First-principles data

The neutral point defect W_Cu in tetragonal WPt₂Cu (P4/mmm) (32-atom supercell, referenced to the pure elements) was studied in DFT-PBEsol, where its E_f equals 1.28 eV.
The neutral point defect v_V in indium vanadate-III (vanadium-rich environment) was studied in DFT-r2SCAN, where its E_f equals 12.80 eV.
The neutral point defect Te_Pd (12-fold site) in a sheet of Pd₅SnTe₂ (32-atom supercell, referenced to the pure elements) was studied in DFT-HSE06 (remark: doubtful: it includes the strain energy of another functional's geometry), where its E_f equals 3.15 eV.
The neutral point defect Fᵢ in trigonal Ba₃Nb₂TiO₉ (P-3m1) (30-atom supercell, referenced to the pure elements) was studied in DFT-r2SCAN, where its E_f equals -0.97 eV.
The neutral point defect V_Sr in tetragonal Sr₁₁Ge₄N₆ (P4/nbm) (strontium-rich environment) was studied in DFT-r2SCAN, where its E_f equals 2.16 eV.
Within DFT-PBEsol, the neutral point defect V_Ge in A15 Mo₃Ge (32-atom cell, Ge-rich growth conditions) is found to have an E_f of 3.18 eV.
Within DFT-PBEsol, the neutral point defect V_Sn in a sheet of Sn₂PtS₆ (27-atom supercell, referenced to the pure elements) is found to have an E_f of 4.72 eV.
The neutral point defect Liᵢ in trigonal CaCoTeO₆ (P312) (27-atom supercell, referenced to the pure elements) was studied in DFT-PBEsol, where its E_f equals -3.53 eV.
The neutral point defect V_Y (4-fold site) in tetragonal Y₅Ir₄In (P4/mmm) (40-atom supercell, referenced to the pure elements) was studied in DFT-r2SCAN, where its E_f equals 3.30 eV.
The neutral point defect V_S in bismuthinite (bismuth trisulfide) (Pnma) (4c site (0.38, 0.25, 0.56), under S-rich conditions) was studied in r²SCAN+rVV10, where its E_f equals 1.89 eV.
Within DFT (LDA), the neutral point defect V_Ag (site 3 of 6) in tetragonal Ag₁₅In₄Bi (P4/mmm) (40-atom supercell, referenced to the pure elements) (remark: doubtful: it includes the strain energy of another functional's geometry) is found to have an E_f of 0.90 eV.
Within r²SCAN+rVV10, the neutral point defect Ca_Cu in A-site-ordered perovskite CaCu₃Mn₄O₁₂ (40-atom supercell, referenced to the pure elements) (remark: doubtful: the cells may be in different spin or electronic states, so their differences needn't come from the stated change) is found to have an E_f of -4.89 eV.
A neutral Co vacancy (next to 10 Co and 2 Mn) in MnCo7 (Fm-3m) (32-atom cell, Co-rich) was studied in r²SCAN+rVV10, where its E_f equals 1.87 eV.
The neutral point defect V_Cr in monoclinic chromous phosphate (P2₁/c) (lattice site 2a (0 0 0), μ_Cr at the Cr-rich limit) was studied in r²SCAN+U, where its E_f equals 1.72 eV.
The neutral point defect V_Yb in hexagonal YbPt₂B (P6₂22) (36-atom supercell, referenced to the pure elements) was studied in DFT-r2SCAN (remark: doubtful), where its E_f equals 4.35 eV.
Within DFT-PBEsol, the neutral point defect V_Au (site 2 of 5) in triclinic Mg₂Au₉ (P-1) (33-atom cell, Mg-rich growth conditions) is found to have an E_f of 0.43 eV.
Within DFT-HSE06, a neutral O interstitial in BaPdGa (P63/mmc) (24-atom cell, from the pure elements) (remark: doubtful: it includes the strain energy of another functional's geometry) is found to have an E_f of -3.75 eV.
Within DFT-r2SCAN, the neutral point defect V_O in orthorhombic Sr₂LaTa₃O₁₁ (Immm) (O-rich chemical potentials, position 4j, (x, y, z) = (0.5, 0, 0.12)) is found to have an E_f of 6.39 eV.
A neutral Ta-on-Al antisite in TiTa5Al2C4 (P-3m1) (48-atom cell, from the pure elements) was studied in DFT-PBEsol, where its E_f equals 1.45 eV.
Within vdW-DF-cx, the neutral point defect V_La in tetragonal La₂NiIn₁₀ (I4/mmm) (26-atom supercell, referenced to the pure elements) (remark: doubtful: it includes the strain energy of another functional's geometry) is found to have an E_f of 2.23 eV.
The neutral point defect V_Ag (site 1 of 2) in tetragonal Pd₁₂Ag₃Cu (P4/mmm) (32-atom supercell, referenced to the pure elements) was studied in MACE-MPA-0 (machine-learned potential), where its E_f equals 1.38 eV.
A neutral Ti vacancy in TiSn2 (Fddd) (36-atom cell, Ti-rich) was studied in r²SCAN+SOC (remark: doubtful: it includes the strain energy of another functional's geometry), where its E_f equals 1.79 eV.
Within SOGGA, the neutral point defect V_Mn (8-fold site) in tetragonal Ti₂WMn₃ (P4/mmm) (24-atom supercell, referenced to the pure elements) (remark: doubtful: it includes the strain energy of another functional's geometry) is found to have an E_f of 2.58 eV.
Within r²SCAN+rVV10, the neutral point defect V_Cd in monoclinic Cd₂Al₂Te₅ (C2) (cadmium-rich environment) is found to have an E_f of 2.49 eV.
The neutral point defect V_Y in D019 yttrium trialuminide (yttrium-rich environment) was studied in DFT-r2SCAN, where its E_f equals 3.37 eV.
Within DFT-r2SCAN, the neutral point defect V_Ru (site 2 of 3) in orthorhombic TiRu₃P₂ (Pmc2₁) (24-atom supercell, referenced to the pure elements) is found to have an E_f of 2.04 eV.
The neutral point defect Hᵢ in cubic V₆IrAl (Pm-3) (32-atom supercell, referenced to the pure elements) was studied in DFT-HSE06 (remark: doubtful: it includes the strain energy of another functional's geometry), where its E_f equals -0.28 eV.
Within MACE-MPA-0 (machine-learned potential), the neutral point defect V_Te (site 2 of 2) in monoclinic Li₂In₂STe₃ (C2) (32-atom supercell, referenced to the pure elements) is found to have an E_f of 1.98 eV.
The neutral point defect V_O in tetragonal distrontium iridium tetroxide (I4/mmm) (oxygen-rich environment) was studied in DFT-r2SCAN, where its E_f equals 2.65 eV.
Within DFT-r2SCAN, a neutral Tl vacancy in SmScHgTl (F-43m) (Tl-rich) is found to have an E_f of 1.65 eV.
The neutral point defect Si_Zn in rhombohedral zinc silicon nitride (R3m) (28-atom supercell, referenced to the pure elements) was studied in r²SCAN+rVV10, where its E_f equals -0.64 eV.
Within DFT-r2SCAN, the neutral point defect V_Ta in hexagonal TiTa₂AlC₂ (P6₃/mmc) (48-atom supercell, referenced to the pure elements) is found to have an E_f of 4.45 eV.